r2SCAN+rVV10 run on C4H8Cl2N8Zn (space group P-1, #2) finished: electron density of states mass = 4.7 m_e, effective density of conduction states at 300 K = 2.5e+20 per cm³, distance to the next conduction band = 0.02 eV, hole mass = 19 m_e, hole density of states mass = 8.9 m_e, effective density of valence states at 300 K = 6.7e+20 per cm³
r2SCAN+U+rVV10 run on RbMgMnCl5 (space group C2/c, #15) finished: electron density of states mass = 1.7 m_e, effective density of conduction states at 300 K = 5.8e+19 per cm³, distance to the next conduction band of its spin = 0.05 eV, hole mass = 7.3 m_e, hole density of states mass = 6.3 m_e, effective density of valence states at 300 K = 3.9e+20 per cm³
r2SCAN+rVV10 run on Ruddlesden-Popper Ba3Zr2S7 (space group P42/mnm, #136) finished: electron density of states mass = 0.91 m_e, effective density of conduction states at 300 K = 2.2e+19 per cm³, distance to the next conduction band = 0.00 eV, hole mass = 4.2 m_e, hole density of states mass = 5.5 m_e, effective density of valence states at 300 K = 3.3e+20 per cm³
r2SCAN+U run on Sr2CrMoO6 (space group P21/c, #14) finished: electron density of states mass = 1.3 m_e, effective density of conduction states at 300 K = 3.8e+19 per cm³, distance to the next conduction band of its spin = 0.00 eV, distance to the conduction bottom of the other spin = 1.18 eV, hole mass = 3.3 m_e, hole density of states mass = 5.7 m_e
r2SCAN+rVV10 run on BaMg2Bi2 (space group I4/mmm, #139) finished: electron density of states mass = 0.76 m_e, effective density of conduction states at 300 K = 1.7e+19 per cm³, distance to the next conduction band = 0.00 eV, hole mass = 0.30 m_e, hole density of states mass = 1.0 m_e, effective density of valence states at 300 K = 2.5e+19 per cm³
r²SCAN run on KCe2PaO6(O2) (space group P2/m, #10) finished: electron density of states mass = 18 m_e, effective density of conduction states at 300 K = 1.9e+21 per cm³, distance to the next conduction band = 0.00 eV, hole mass = 9.4 m_e, hole density of states mass = 7.2 m_e, effective density of valence states at 300 K = 4.8e+20 per cm³
r2SCAN+U run on Li4CoTiO6 (space group C2) finished: electron density of states mass = 4.6 m_e, effective density of conduction states at 300 K = 2.5e+20 per cm³, distance to the next conduction band of its spin = 0.20 eV, hole mass = 3.4 m_e, hole density of states mass = 3.1 m_e, effective density of valence states at 300 K = 1.4e+20 per cm³
r²SCAN run on Ca3Cu2Si4O14 (space group C2/c) finished: electron density of states mass = 6.8 m_e, effective density of conduction states at 300 K = 4.4e+20 per cm³, distance to the next conduction band of its spin = 0.00 eV, distance to the conduction bottom of the other spin = 0.08 eV, hole mass = 20 m_e, hole density of states mass = 8.5 m_e